DFT results

| crystal | symmetry | theory | result |
|---|---|---|---|
| Ag₂MgSiTe₄ | #7 | r2SCAN | conventional cell volume 500.6 Å³; number of atoms in the cell 16 |
| MnFeCo₂B₂ | #42 | r2SCAN | conventional cell volume 217.0 Å³; number of formula units Z 4 |
| TlIn₃F₄ | #107 | rVV10 | conventional cell volume 327.7 Å³; number of formula units Z 2 |
| Ag2CdS2 | P21/c | r2SCAN | conventional cell volume 206.3 Å³; number of formula units Z 2 |
| NaBa₃CoVO₈ | #156 | r2SCAN | conventional cell volume 221.2 Å³; number of atoms in the cell 14 |
| LaPt5 | P6/mmm | PBEsol | conventional cell volume 109.5 Å³; number of atoms in the cell 6 |
| chalcopyrite CuGaSe2 | I-42d | PET-MAD-S 1.6+D3(BJ) (machine-learned potential) | conventional cell volume (Z = 4) 343.8 Å³ |
| Sc₂In₂Al₃N₇ | #8 | PBEsol | conventional cell volume (28 atoms) 293.0 Å³ |
| cubic strontium titanium trioxide | - | PBE+U | conventional cell volume 61.40 Å³; number of formula units Z 1 |
| AuSb2 | Pa-3 | vdW-DF2 | conventional cell volume (Z = 4) 357.7 Å³ |
| Rb₂LiInH₆ | #225 | r2SCAN | conventional cell volume (Z = 4) 578.0 Å³; volume per atom 14.45 Å³ |
| MgF₂·5H₂O | #60 | r2SCAN+D3 | conventional cell volume 588.2 Å³; number of atoms in the cell 72; volume per atom 8.170 Å³ |
| hexagonal lanthanum oxysulphide | - | PET-OMAD-S (machine-learned potential) | conventional cell volume (5 atoms) 98.04 Å³ |
| HfCrC | #62 | PBE | conventional cell volume 160.4 Å³; number of formula units Z 4 |
| YNi₄Sn | #65 | LDA | conventional cell volume (Z = 2) 171.8 Å³ |
| Ni₂MnIn | #225 | r2SCAN | conventional cell volume (Z = 4) 218.9 Å³; volume per atom 13.68 Å³ |